Calculated properties

| compound | symmetry | method | remark | result |
|---|---|---|---|---|
| Mg4IrGeB2 | I4/mcm | r2SCAN meta-GGA | - | total spin moment 0.00 μB/formula unit |
| Hf2VCrC3 | Cm | r2SCAN meta-GGA | - | net moment per formula unit 0.00 μB |
| LuMgF5 | P2_1/c | r2SCAN meta-GGA | - | M_tot per f.u. 0.00 Bohr magnetons |
| FeNi6 | R-3m | r²SCAN-L | another spin order may be lower | net magnetic moment 6.46 μB/formula unit |
| Ra8Hg4Sn3Bi | Pm-3m | DFT (PBEsol) | - | net magnetic moment 0.00 μB/formula unit |
| ZrCl3 | P6_3/mcm | DFT (PBE) | - | magnetic moment 0.1 μB/formula unit |
| MgCd7O8 | Fm-3m | HSE06 hybrid DFT | - | total magnetic moment 0.00 μB per formula unit |
| LaVO4 | P6_222 | r2SCAN meta-GGA | - | total spin moment per formula unit 0.00 μB |
| Mn3FePd4 | P2/m | vdW-DF2 | another spin order may be lower | M_tot per f.u. 15.58 Bohr magnetons |
| K3AsSe3 | P213 | r²SCAN+rVV10 | - | total magnetic moment 0.00 μB per formula unit |
| CaMgSi2As4 | I-4 | r2SCAN meta-GGA | - | net magnetic moment 0.00 μB per formula unit |
| Nb2WCrN4 | Fmm2 | optB88-vdW | another spin order may be lower | net magnetic moment 1.26 μB/formula unit |
| Ir2SnSi2 | I4/mmm | r²SCAN+rVV10 | - | total magnetic moment 0.00 μB/formula unit |
| TiMn3Rh4 | P4/mmm | r2SCAN meta-GGA | - | net magnetic moment 0.00 μB/formula unit |
| Ba2Pt3IrO12 | C2/m | r2SCAN meta-GGA | - | total magnetic moment 1.31 μB per formula unit |
| MnRhPdGa | F-43m | revTPSS | another spin order may be lower | total spin moment per formula unit 4.48 μB |